Calculated properties

PBEsol+DMFT gives orthorhombic GeTi₂ (#69) a max. long-lived d moment (PM state) of 0.246 Bohr magnetons, a maximum instantaneous local moment of a d shell of 1.667 Bohr magnetons and a mass enhancement m*/m of 1.238. r²SCAN gives MoO3 (P63) an ω_max of 986 cm-1, an average phonon frequency ⟨ω⟩ of 413 cm-1, a Debye characteristic temperature from the first moment of the phonon spectrum of 791 K, a max. phononic bandgap width of 233 cm-1, an energy of zero-point lattice vibrations of 76.7 meV per atom and a specific heat at constant volume at 298 K of 0.497 kJ/(kg K). When MoO3 (Pnma) is measured, the Debye temperature is 340 K (calorimetric, specific heat).